{"compound": "monoclinic RuZnLaRaO6", "space_group": "Cm, #8", "method": "r2SCAN", "Curie Weiss temperature [K]": -134}
{"compound": "monoclinic Ni2NaP3O10", "space_group": "P2_1/m, #11", "method": "r2SCAN+U", "Curie Weiss temperature [K]": -1.3}
{"compound": "trigonal barium magnesium nickel fluoride BaMgNiF6", "space_group": "P-31c, #163", "method": "r2SCAN+U", "Curie Weiss temperature [K]": -0.55}
{"compound": "MnTiO3", "space_group": "Pnma", "method": "r2SCAN+U", "Curie Weiss temperature [K]": -101, "experiment": "MnTiO3 (I, R-3): Curie-Weiss temperature -210 K (magnetic susceptibility)"}
{"compound": "Ba3NbV2O9", "space_group": "Cm", "method": "r2SCAN+U", "Curie Weiss temperature [K]": 51}
{"compound": "orthorhombic MnBaO2Se", "space_group": "Cmcm, #63", "method": "r2SCAN", "Curie Weiss temperature [K]": -35}
{"compound": "MnRe2O8", "space_group": "C2/m", "method": "r2SCAN+U+rVV10", "Curie Weiss temperature [K]": -22}
{"compound": "monoclinic cesium lithium manganese chloride Cs2LiMnCl6", "space_group": "C2/m, #12", "method": "r2SCAN+U+rVV10", "Curie Weiss temperature [K]": 17}